Task: estimate the r2SCAN result for Ni7Pt5 (P2, #3) (remark: metallic, and in good metals electrons carry most of the heat).
Answer: Pugh's ratio B/G 2.55, longitudinal wave velocity 4.71 km s⁻¹, speed of sound (transverse waves) 2.39 km s⁻¹, average sound velocity 2.68 km s⁻¹, θ_Debye 341 K and minimum lattice contribution to the thermal conductivity 0.96 W m-1 K-1

Task: estimate the r2SCAN result for ScCuSn (F-43m, #216) (remark: metallic, and in good metals electrons carry most of the heat).
Answer: Pugh's ratio B/G 1.54, longitudinal wave velocity 5.26 km s⁻¹, speed of sound (transverse waves) 3.11 km s⁻¹, average sound velocity 3.44 km s⁻¹, θ_Debye 379 K and minimum lattice contribution to the thermal conductivity 0.87 W m-1 K-1

Task: estimate the r2SCAN result for Sr2P4O12·6H2O (P-1, #2).
Answer: Pugh's ratio B/G 1.97, longitudinal wave velocity 5.25 km s⁻¹, speed of sound (transverse waves) 2.89 km s⁻¹, average sound velocity 3.22 km s⁻¹, θ_Debye 438 K and minimum lattice contribution to the thermal conductivity 1.3 W m-1 K-1

Q: What does r2SCAN give for trizinc divanadate (C2/c, #15)?
A: The Pugh's ratio B/G is 2.87, the longitudinal wave velocity is 5.52 km s⁻¹, the speed of sound (transverse waves) is 2.69 km s⁻¹, the average sound velocity is 3.02 km s⁻¹, the θ_Debye is 391 K and the minimum lattice contribution to the thermal conductivity is 1.1 W m-1 K-1.